| formula | space group | system | functional | lattice thermal conductivity along the most conductive direction at room temperature (r2SCAN) [W/(m·K)] | average LTC at room temperature excluding isotope scattering, from r2SCAN Boltzmann transport calculations [W/(m·K)] | four-phonon scattering fraction for heat-carrying modes at room temperature from the Boltzmann transport equation with r2SCAN [%] | thermal-conductivity-weighted median phonon mean free path at room temperature from r2SCAN BTE calculations [nm] | κ_lat along the a axis at room temperature from the phonon Boltzmann equation in r2SCAN [W/(m·K)] | r2SCAN lattice thermal conductivity κ_L in the b direction at room temperature from the phonon Boltzmann equation [W/(m·K)] |
|---|---|---|---|---|---|---|---|---|---|
| monoclinic Mo3 O12 Y2 | C2/c | temperature: 300 | DFT (r2SCAN) | 1.52 | 1.45 | 14.0 | 5.7 | 1.47 | 1.52 |